Computed values

r²SCAN run on CuNiMnSe₄ (Imma, orthorhombic) finished: net magnetic moment = 4.05 μB per formula unit
PBE run on CsNb(PO4)2 (C2/m) finished: total magnetic moment per formula unit = 0.00 μB
PBEsol run on Ca₃MnN₃ (Cmcm, orthorhombic) (remark: not the ground state) finished: total magnetic moment = 1.96 μB/formula unit
r²SCAN run on Fe9Ge2As (P63/mmc) finished: magnetic moment = 23.59 μB/formula unit
r²SCAN run on Ge₂SbAs₃ (Pbam, orthorhombic) finished: total spin moment per formula unit = 0.00 μB
r²SCAN run on La5Pb3Se (P63/mcm) finished: M_tot = 1.0 μB per formula unit
r²SCAN run on MnThF8 (Amm2) finished: net magnetic moment = 0.00 μB per formula unit
HSEsol run on BaCdOTe (P6₃mc, hexagonal) finished: net moment per formula unit = 0.00 μB
PBEsol run on YCo₂SiSb (I4mm, tetragonal) (remark: another spin order may be lower) finished: total spin moment per formula unit = 0.86 μB
r2SCAN+U+rVV10 run on Cr₃VO₆ (R3, rhombohedral) finished: M_tot = 1.0 μB per formula unit
r2SCAN+rVV10 run on Zn₅(ClO₄)(NO₃)₉ (P1, triclinic) finished: magnetic moment = 0.00 μB per formula unit
r²SCAN run on Li3Ni7TiO11 (Cm) (remark: the magnetic order is undecided) finished: total magnetic moment = 1.00 μB per formula unit